Simulation summary

Calculations on MgZnO2 (R3m) with DFT (r2SCAN) yield a cell volume V (hexagonal axes) of 283.8 Å³, a number of atoms in the cell of 24 and a volume per atom of 11.82 Å³.
Calculations on MgZrO3 (Amm2) with DFT (PBEsol) yield a cell volume V (Z = 2) of 140.4 Å³.
With rVV10, we obtain for TlGa3O4Cl4 (Fmm2) a cell volume V of 853.8 Å³ and a number of atoms in the cell of 48.
Calculations on MgGaB4 (Immm) with MACE-MPA-0 (machine-learned potential) yield a cell volume V (Z = 2) of 113.6 Å³.
With DFT (r2SCAN), we obtain for TiMnCo2 (P4/mmm) a cell volume V (4 atoms) of 49.92 Å³.
With EAM (force field), we obtain for L12 FeNi3 (Pm-3m) a cell volume V of 41.47 Å³ and a number of formula units Z of 1.
With DFT (r2SCAN), we obtain for CuGeAsTe (R3m) a cell volume V (hexagonal axes) of 294.6 Å³ and a number of atoms in the cell of 12.
Calculations on mu-Nb7Co6 with RPBE yield a cell volume V (hexagonal axes) of 573.3 Å³ and a number of formula units Z of 3.
Calculations on Li2InGaSe4 (I-4) with DFT (PBEsol) yield a cell volume V of 390.3 Å³, a number of formula units Z of 2 and a volume per atom of 24.39 Å³.
Calculations on HfZrW2N4O4 (Cm) with DFT (PBE) yield a cell volume V of 335.9 Å³ and a number of atoms in the cell of 24.
With PET-OMAD-S (machine-learned potential), we obtain for SiC (P-6m2) a cell volume V (2 atoms) of 17.80 Å³.
Calculations on HgCdTe2 (P-4m2) with SevenNet-l3i5 (machine-learned potential) yield a cell volume V of 146.8 Å³ and a number of formula units Z of 1.
With r²SCAN+U, we obtain for CrVO4 (C2/m) a cell volume V (Z = 4) of 271.7 Å³.
Calculations on Fe3GaH (Pm-3m) with DFT (r2SCAN) yield a cell volume V of 50.70 Å³, a number of formula units Z of 1 and a volume per atom of 10.14 Å³.
With PET-OMAD-S (machine-learned potential), we obtain for Ga2In2As3Sb (Pmm2) a cell volume V of 214.6 Å³ and a number of atoms in the cell of 8.
Calculations on K3InNp2O9 (P-3m1) with DFT (r2SCAN) yield a cell volume V of 222.3 Å³ and a number of atoms in the cell of 15.